First-principles data

Crystal & Space group & Functional & Result & expt. \\
\hline
Sc$_3$GaO$_6$ & R$\bar{3}$ & GW (G0W0@r²SCAN) & calculated least direct gap 7.18 eV; quasiparticle weight at valence top 0.77; quasiparticle weight at conduction bottom 0.80; calculated band gap with spin-orbit coupling 7.10 eV; calculated least direct gap with spin-orbit coupling 7.18 eV & - \\
CuFeCr$_4$Se$_4$S$_4$ & F$\bar{4}$3m & HSE06 & calculated least direct gap 1.53 eV & - \\
C$_9$H$_9$N$_3$O$_6$ & P$\bar{1}$ & HSE06 & calculated least direct gap 3.44 eV; calculated band gap with spin-orbit coupling 3.42 eV & - \\
RbSb & P2$_1$2$_1$2$_1$ & HSE06 & calculated least direct gap 1.13 eV & band gap = 0.88 eV \\
Rb2Ce2TiSe6 & C2/m & HSE06 & calculated least direct gap 2.12 eV & - \\
NaCrU$_2$O$_8$ & Cmmm & HSE06 & calculated least direct gap 3.06 eV; calculated band gap with spin-orbit coupling 2.77 eV & - \\
TlAuH2F8 & P-1 & r²SCAN+rVV10 & calculated least direct gap 0.94 eV; calculated band gap with spin-orbit coupling 0.60 eV & - \\
PtGeSe & Pca21 & HSE06 & calculated least direct gap 1.48 eV; calculated band gap with spin-orbit coupling 0.86 eV; calculated least direct gap with spin-orbit coupling 1.41 eV & - \\
K$_2$CrF$_5$ & C2/c & HSE06 & calculated least direct gap 5.30 eV & - \\
Ag$_2$As$_3$ & C2/m & HSE06 & calculated least direct gap 1.12 eV; calculated band gap with spin-orbit coupling 0.76 eV & - \\
NaSnF$_5$ & C2/c & HSE06 & calculated least direct gap 6.96 eV & - \\
Y$_6$MgSi$_2$Se$_{14}$ & P3 & HSE06 & calculated least direct gap 2.90 eV; calculated band gap with spin-orbit coupling 2.59 eV; calculated least direct gap with spin-orbit coupling 2.80 eV & - \\